Computed values

HISS gives K2AlTlTe4 (I-42m) a volume of the unit cell of 546.5 Å³, a number of formula units Z of 2 and a volume per atom of 34.15 Å³.
r²SCAN+rVV10 gives sodium cuprate(III) (NaCuO2) (C2/m) a volume of the unit cell of 88.40 Å³ and a number of formula units Z of 2.
MACE-MPA-0+D3(BJ) (machine-learned potential) predicts that BiSb3Se6 (Cm) has a volume of the unit cell of 534.1 Å³, a number of atoms in the cell of 20 and a volume per atom of 26.71 Å³.
r²SCAN+U gives the copper manganese oxide Cu3Mn3O8 (P4_32_12) a volume of the unit cell of 572.3 Å³, a number of atoms in the cell of 56 and a volume per atom of 10.22 Å³.